Simulation summary

When Pd3Pt3B2 [Cmcm] is calculated with DFT (r2SCAN), the ε″ (interband, 0.5 eV) is 73, the ε″ (interband, 0.75 eV) is 44, the ε″ (interband, 1 eV) is 34, the ε″ (interband, 1.25 eV) is 28, the ε″ (interband, 1.5 eV) is 23 and the ε″ (interband, 2 eV) is 16. When Mg2InUS6 [R3] is calculated with DFT (r2SCAN), the conduction-band density-of-states effective mass is 0.94 m₀, the effective density of states in the conduction band at room temperature is 2.3e+19 cm⁻³, the energy difference from the first conduction band to the next with the same spin is 0.42 eV, the energy offset to the CBM of the other spin channel is 0.40 eV, the hole density-of-states effective mass is 28 m₀ and the effective density of states in the valence band at room temperature is 3.7e+21 cm⁻³. We ran r²SCAN+rVV10 on NiPaSn2S5 [Cmc21] and found that its average QTAIM atomic volume of Ni is 12.6 Å^3, its average QTAIM atomic volume of Pa is 18.8 Å^3, its average QTAIM atomic volume of Sn is 23.7 Å^3 and its average QTAIM atomic volume of S is 26.6 Å^3. We ran DFT (r2SCAN) on Cu2Au3Ga [Cmmm] and found that its N(E_F) is 0.29 per eV per atom. When CaSn2O5 [Cmcm] (T = 300 K) is calculated with DFT (r2SCAN), the a-axis lattice thermal conductivity is 5.9 W/(m K), the κ_L,b is 4.1 W/(m K) and the lattice part of the thermal conductivity along c is 4.6 W/(m K). We ran r²SCAN with HSE06 band edges on N on O's site in LaB3O6 [C2/c] (site 8f at 0.11 0.11 0.72, in the growth that favours it most) and found that its E_f(q = 0, E_F = E_VBM) is 2.50 eV and its E_f(q = -1, E_F = E_VBM) is 5.10 eV. When La2Mg4NiAu [Amm2] is calculated with DFT (r2SCAN), the unscreened free-electron (Drude) plasma energy is 3.09 eV, the unscreened plasma energy (minimum over polarisation directions) is 2.54 eV, the lowest-energy plasmon is 11.11 eV, the plasmonic quality factor −ε_1/ε_2 at 633 nm is 0.30, the percentage of solar radiation absorbed by an opaque slab is 38 % and the T_lum (film thickness 10 nm) is 22 %. We ran hybrid DFT (HSE06) on AgCuPd2F8 [P-1] and found that its size of the largest magnetic moment inside any copper atomic sphere is 0.82 μ_B, its size of the largest magnetic moment inside any palladium atomic sphere is 0.43 μ_B and its size of the largest magnetic moment inside any fluorine atomic sphere is 0.10 μ_B.